Calculated properties

At the r2SCAN-L level, InAl2N3 (space group Cmc21) shows a unit cell volume (Z = 4) of 285.1 Å³ and a volume per atom of 11.88 Å³. According to HSE06, ordered ZnS0.25Se0.75 (space group Pm, #6) has a unit cell volume (8 atoms) of 178.6 Å³. According to HSE06, HfAgCuAl (space group F-43m, #216) has a unit cell volume (16 atoms) of 260.9 Å³ and a volume per atom of 16.30 Å³. At the r²SCAN level, RuO3 (space group P6322) shows a unit cell volume of 83.76 Å³, a number of formula units Z of 2 and a volume per atom of 10.47 Å³. According to r²SCAN, La2CuSn2 (space group C2/m, #12) has a unit cell volume of 544.8 Å³, a number of formula units Z of 4 and a volume per atom of 27.24 Å³. According to MACE-MPA-0 (machine-learned potential), Ti4RhCu (space group Cmmm) has a unit cell volume of 183.7 Å³, a number of formula units Z of 2 and a volume per atom of 15.31 Å³. According to r²SCAN, ScNiC2 (space group P4/nmm) has a unit cell volume (8 atoms) of 81.28 Å³. According to r²SCAN, Sc4Co3Cu (space group P4/mmm, #123) has a unit cell volume of 127.4 Å³ and a number of atoms in the cell of 8. At the GGA-PBE level, neodymium(III) telluride (space group Pnma, #62) shows a unit cell volume of 659.6 Å³ and a number of formula units Z of 4. According to HSE12s, LaRu2Si2N (space group I4/mmm) has a unit cell volume of 188.4 Å³ and a number of formula units Z of 2. At the GGA-PBEsol level, ScZr2Al (space group I-4m2, #119) shows a unit cell volume (Z = 2) of 163.0 Å³ and a volume per atom of 20.37 Å³. According to B3PW91, K2MgGeTe4 (space group I-42m) has a unit cell volume (Z = 2) of 549.7 Å³ and a volume per atom of 34.36 Å³.